r2SCAN meta-GGA run on scandium monoselenide (ScSe) [#194] finished: daylight through a 10 nm film = 68 %, width of hyperbolic range = 0.00 eV, mean interband ε2 from 800 to 2500 nm = 20
r²SCAN+rVV10 run on SbSe3Te [#11] finished: daylight through a 10 nm film = 29 %, width of hyperbolic range = 0.71 eV, mean interband ε2 from 800 to 2500 nm = 1.4
r2SCAN meta-GGA run on SrCa2MgRh [P4/mmm] finished: daylight through a 10 nm film = 43 %, width of hyperbolic range = 0.00 eV, mean interband ε2 from 800 to 2500 nm = 23
r2SCAN meta-GGA run on N4Ti3Zr [#65] finished: daylight through a 10 nm film = 71 %, width of hyperbolic range = 0.00 eV, mean interband ε2 from 800 to 2500 nm = 8.2
r2SCAN meta-GGA run on tetragonal tungsten disilicide [#139] finished: daylight through a 10 nm film = 26 %, width of hyperbolic range = 0.00 eV, mean interband ε2 from 800 to 2500 nm = 2.8
r2SCAN meta-GGA run on millerite (NiS) [R3m] finished: daylight through a 10 nm film = 27 %, width of hyperbolic range = 0.11 eV, mean interband ε2 from 800 to 2500 nm = 31
r²SCAN+rVV10 run on Te2YZn [#38] finished: daylight through a 10 nm film = 42 %, width of hyperbolic range = 0.94 eV, mean interband ε2 from 800 to 2500 nm = 0.42
r²SCAN+rVV10 run on BaGaNiSr [#160] finished: daylight through a 10 nm film = 47 %, width of hyperbolic range = 0.00 eV, mean interband ε2 from 800 to 2500 nm = 29